Formula & Space group & Method & Result \\
\hline
W2Ta2STe7 & Cm & rev-vdW-DF2 & conventional cell volume 606.4 Å³; number of atoms in the cell 24; volume per atom 25.27 Å³ \\
K2SeO4 & I4/mmm & DFT (PBEsol) & volume of the conventional unit cell 190.3 Å³; number of formula units Z 2; volume per atom 13.59 Å³ \\
ordered Mo$_{0.5}$W$_{0.5}$O$_2$ & Pc & r2SCAN meta-GGA & unit cell volume (12 atoms) 132.3 Å³ \\
CsKLi$_2$ZrSe$_4$ & P2 & HSE06 hybrid DFT & cell volume V (Z = 1) 282.9 Å³ \\
Ta$_3$NiGa$_2$B & Fd$\bar{3}$m & DFT (PBE) & unit cell volume 1609 Å³; number of formula units Z 16 \\
Mg$_3$SnTe$_4$ & P4/mmm & HSE12s & cell volume 221.9 Å³; number of atoms in the cell 8 \\
CsFeGeO4 & P63 & r²SCAN+U+rVV10 & volume of the conventional unit cell (14 atoms) 249.8 Å³ \\
Cd$_3$ZnO$_4$ & P$\bar{4}$3m & DFT (PBEsol) & cell volume V 119.1 Å³; number of formula units Z 1 \\
LiZnSb & P4/nmm & DFT (PBEsol) & cell volume V (6 atoms) 120.6 Å³ \\
Y$_2$NOCl & P3m1 & DFT (PBEsol) & volume of the conventional unit cell 85.91 Å³; number of formula units Z 1 \\
HfTi$_3$VN$_5$ & Cm & DFT (PBE) & unit cell volume 198.5 Å³; number of atoms in the cell 20 \\
Th3Pd4 & R-3 & r²SCAN+rVV10 & unit cell volume (hexagonal axes) 941.6 Å³; number of formula units Z 6; volume per atom 22.42 Å³ \\